InB₃O₆ (space group C2, no. 5) by r2SCAN => occupation n_5s per In atom 0.6, In 5s-band center vs. VBM (occupied states) -4.89 eV, occupation n_5p per In atom 0.7, In 5p-band center vs. VBM (occupied states) -3.26 eV, occupation n_2p per B atom 1.1, B 2p-band center vs. VBM (occupied states) -4.78 eV
Ba₂CdAs₂ (space group Cmc2₁, no. 36) by r2SCAN+rVV10 => occupation n_4p per As atom 4.8, As 4p-band center vs. VBM (occupied states) -1.39 eV
BaAg₂RuBr₈ (space group P-1, no. 2) by r2SCAN+rVV10 => occupation n_4p per Br atom 5.4, Br 4p-band center vs. VBM (occupied states) -2.47 eV
Nb₂Co₃Ir (space group P6₃/mmc, no. 194) by r2SCAN => occupation n_4d per Nb atom 4.3, centre of gravity of the occupied Nb 4d states with respect to the Fermi energy -2.54 eV, occupation n_3d per Co atom 7.7, centre of gravity of the occupied Co 3d states with respect to the Fermi energy -2.67 eV, occupation n_5d per Ir atom 7.9, centre of gravity of the occupied Ir 5d states with respect to the Fermi energy -3.92 eV
YCu₂As₂O₄Se₂ (space group C2/m, no. 12) by r2SCAN => occupation n_4d per Y atom 1.1, centre of gravity of the occupied Y 4d states with respect to the Fermi energy -4.71 eV, occupation n_3d per Cu atom 9.7, centre of gravity of the occupied Cu 3d states with respect to the Fermi energy -2.42 eV, occupation n_4s per As atom 1.4, centre of gravity of the occupied As 4s states with respect to the Fermi energy -8.35 eV
Sc₂Au₄Al₃ (space group Cmce, no. 64) by r2SCAN => occupation n_3d per Sc atom 1.8, centre of gravity of the occupied Sc 3d states with respect to the Fermi energy -2.09 eV, occupation n_5d per Au atom 9.6, centre of gravity of the occupied Au 5d states with respect to the Fermi energy -5.70 eV, occupation n_3p per Al atom 2.6, centre of gravity of the occupied Al 3p states with respect to the Fermi energy -3.84 eV
Mg₅Zn₄Sn (space group P4/mmm, no. 123) by r2SCAN => occupation n_3d per Zn atom 10, centre of gravity of the occupied Zn 3d states with respect to the Fermi energy -7.69 eV, occupation n_5s per Sn atom 1.8, centre of gravity of the occupied Sn 5s states with respect to the Fermi energy -7.28 eV, occupation n_5p per Sn atom 3.4, centre of gravity of the occupied Sn 5p states with respect to the Fermi energy -3.26 eV
Y2PdGa (space group P21/m) by r2SCAN => occupation n_4p per Ga atom 2.5, centre of gravity of the occupied Ga 4p states with respect to the Fermi energy -1.74 eV
Dy₂Hf₂Mo₇O₂₈ (space group C2/c, no. 15) by r2SCAN => occupation n_5d per Dy atom 1.1, Dy 5d-band center vs. VBM (occupied states) -3.17 eV, occupation n_5d per Hf atom 1.6, Hf 5d-band center vs. VBM (occupied states) -3.53 eV, occupation n_4d per Mo atom 3.4, Mo 4d-band center vs. VBM (occupied states) -3.94 eV
Ta₅Nb₄Pd (space group P4/mmm, no. 123) by r2SCAN => occupation n_5d per Ta atom 3.9, centre of gravity of the occupied Ta 5d states with respect to the Fermi energy -1.83 eV, occupation n_4d per Nb atom 4.3, centre of gravity of the occupied Nb 4d states with respect to the Fermi energy -1.77 eV, occupation n_4d per Pd atom 9.1, centre of gravity of the occupied Pd 4d states with respect to the Fermi energy -4.09 eV
BaIn₂Sn₉ (space group R-3m, no. 166) by r2SCAN => occupation n_5s per Sn atom 1.6, centre of gravity of the occupied Sn 5s states with respect to the Fermi energy -6.77 eV, occupation n_5p per Sn atom 2.5, centre of gravity of the occupied Sn 5p states with respect to the Fermi energy -3.17 eV
Mg₁₄NiVO₁₆ (space group Pmmm, no. 47) by r2SCAN+U => occupation n_3d per Ni atom 8.2, Ni 3d-band center vs. VBM (occupied states) -5.06 eV, occupation n_3d per V atom 3.6, V 3d-band center vs. VBM (occupied states) -1.12 eV, occupation n_2p per O atom 5.5, O 2p-band center vs. VBM (occupied states) -4.98 eV
K₃NpTi₂O₈ (space group P-3m1, no. 164) by r2SCAN+U => occupation n_3p per K atom 6.0, K 3p-band center vs. VBM (occupied states) -12.65 eV, occupation n_6d per Np atom 1.6, Np 6d-band center vs. VBM (occupied states) -4.01 eV, occupation n_5f per Np atom 3.6, Np 5f-band center vs. VBM (occupied states) -1.94 eV
filled skutterudite CeFe₄Sb₁₂ by r2SCAN => occupation n_5d per Ce atom 2.2, centre of gravity of the occupied Ce 5d states with respect to the Fermi energy -3.35 eV, occupation n_4f per Ce atom 1.3, centre of gravity of the occupied Ce 4f states with respect to the Fermi energy -0.51 eV, occupation n_3d per Fe atom 7.1, centre of gravity of the occupied Fe 3d states with respect to the Fermi energy -1.42 eV
LaMg₅Sn₂ (space group Immm, no. 71) by r2SCAN => occupation n_5p per Sn atom 4.1, centre of gravity of the occupied Sn 5p states with respect to the Fermi energy -2.79 eV
C₁₂H₁₂AgNO₃S (space group P2₁, no. 4) by r2SCAN+rVV10 => occupation n_4d per Ag atom 9.9, Ag 4d-band center vs. VBM (occupied states) -1.66 eV, occupation n_2p per C atom 2.9, C 2p-band center vs. VBM (occupied states) -5.16 eV, occupation n_2p per O atom 4.9, O 2p-band center vs. VBM (occupied states) -3.76 eV
NiPt2In4 (space group R-3m) by r2SCAN => occupation n_3d per Ni atom 8.9, centre of gravity of the occupied Ni 3d states with respect to the Fermi energy -1.37 eV, occupation n_5d per Pt atom 9.0, centre of gravity of the occupied Pt 5d states with respect to the Fermi energy -3.40 eV, occupation n_5s per In atom 1.2, centre of gravity of the occupied In 5s states with respect to the Fermi energy -5.60 eV
KSbO3-type Bi₃Ir₃O₁₁ by r2SCAN => occupation n_2p per O atom 4.9, centre of gravity of the occupied O 2p states with respect to the Fermi energy -4.55 eV
FeRu₂Rh₉ (space group P4/mmm, no. 123) by r2SCAN => occupation n_3d per Fe atom 6.4, centre of gravity of the occupied Fe 3d states with respect to the Fermi energy -3.69 eV, occupation n_4d per Ru atom 7.1, centre of gravity of the occupied Ru 4d states with respect to the Fermi energy -3.06 eV, occupation n_4d per Rh atom 8.2, centre of gravity of the occupied Rh 4d states with respect to the Fermi energy -3.18 eV
InSiO₃ (space group P-31m, no. 162) by r2SCAN => occupation n_5s per In atom 0.8, In 5s-band center vs. VBM (occupied states) -4.27 eV, occupation n_5p per In atom 1.0, In 5p-band center vs. VBM (occupied states) -2.60 eV, occupation n_3p per Si atom 0.9, Si 3p-band center vs. VBM (occupied states) -5.08 eV
K2NaBiSb2 (space group Ibam) by r2SCAN+rVV10 => occupation n_3p per K atom 6.0, K 3p-band center vs. VBM (occupied states) -15.29 eV, occupation n_6s per Bi atom 2.0, Bi 6s-band center vs. VBM (occupied states) -11.11 eV, occupation n_6p per Bi atom 2.9, occupation n_5s per Sb atom 1.8
K₂TiSeS₂ (space group Cmcm, no. 63) by r2SCAN+rVV10 => occupation n_3p per K atom 6.0, K 3p-band center vs. VBM (occupied states) -13.49 eV, occupation n_3d per Ti atom 2.7, Ti 3d-band center vs. VBM (occupied states) -2.38 eV, occupation n_4p per Se atom 4.9, Se 4p-band center vs. VBM (occupied states) -1.46 eV
Ca₂RuP₄ (space group P2₁/c, no. 14) by r2SCAN => occupation n_4d per Ru atom 7.4, Ru 4d-band center vs. VBM (occupied states) -2.27 eV, occupation n_3p per P atom 3.9, P 3p-band center vs. VBM (occupied states) -3.28 eV
ZrPt₂Zn₂ (space group P2₁/m, no. 11) by r2SCAN => occupation n_4d per Zr atom 3.3, centre of gravity of the occupied Zr 4d states with respect to the Fermi energy -3.00 eV, occupation n_5d per Pt atom 9.1, centre of gravity of the occupied Pt 5d states with respect to the Fermi energy -3.71 eV, occupation n_3d per Zn atom 10, centre of gravity of the occupied Zn 3d states with respect to the Fermi energy -7.63 eV
Ta₂S (space group P4/nmm, no. 129) by r2SCAN+rVV10 => occupation n_5d per Ta atom 4.0, centre of gravity of the occupied Ta 5d states with respect to the Fermi energy -2.85 eV, occupation n_3p per S atom 4.4, centre of gravity of the occupied S 3p states with respect to the Fermi energy -5.88 eV
Hg₂Mo₂O₇ (space group P-1, no. 2) by r2SCAN => occupation n_5d per Hg atom 9.9, Hg 5d-band center vs. VBM (occupied states) -5.00 eV, occupation n_4d per Mo atom 3.4, Mo 4d-band center vs. VBM (occupied states) -4.26 eV, occupation n_2p per O atom 4.8, O 2p-band center vs. VBM (occupied states) -2.63 eV
Tl₂GaNp₃O₁₂ (space group P-1, no. 2) by r2SCAN+U => occupation n_4p per Ga atom 0.7, Ga 4p-band center vs. VBM (occupied states) -4.07 eV, occupation n_6d per Np atom 1.7, Np 6d-band center vs. VBM (occupied states) -3.45 eV, occupation n_5f per Np atom 3.5, Np 5f-band center vs. VBM (occupied states) -1.72 eV
Ti3Fe2Ni (space group P4/mmm) by r2SCAN => occupation n_3d per Ti atom 2.9, centre of gravity of the occupied Ti 3d states with respect to the Fermi energy -2.25 eV, occupation n_3d per Fe atom 6.9, centre of gravity of the occupied Fe 3d states with respect to the Fermi energy -2.02 eV, occupation n_3d per Ni atom 8.8, centre of gravity of the occupied Ni 3d states with respect to the Fermi energy -2.61 eV
BaGa₁₂Ge₄ (space group Im-3, no. 204) by r2SCAN => occupation n_5p per Ba atom 5.9, centre of gravity of the occupied Ba 5p states with respect to the Fermi energy -13.61 eV, occupation n_4s per Ga atom 1.2, centre of gravity of the occupied Ga 4s states with respect to the Fermi energy -5.85 eV, occupation n_4p per Ga atom 1.9, centre of gravity of the occupied Ga 4p states with respect to the Fermi energy -3.52 eV
SrZrAs₂ (space group R3m, no. 160) by r2SCAN+rVV10 => occupation n_4d per Zr atom 2.7, occupation n_4s per As atom 1.7, centre of gravity of the occupied As 4s states with respect to the Fermi energy -10.45 eV, occupation n_4p per As atom 4.2, centre of gravity of the occupied As 4p states with respect to the Fermi energy -2.40 eV
La₂AlCrO₆ (space group C2/m, no. 12) by r2SCAN+U => occupation n_5d per La atom 1.1, La 5d-band center vs. VBM (occupied states) -3.55 eV, occupation n_4f per La atom 0.2, La 4f-band center vs. VBM (occupied states) -2.62 eV, occupation n_3p per Al atom 0.6, Al 3p-band center vs. VBM (occupied states) -4.79 eV
K₂Cu(CO₃)₂ (space group Fdd2, no. 43) by r2SCAN+U => occupation n_2p per O atom 4.8, O 2p-band center vs. VBM (occupied states) -3.22 eV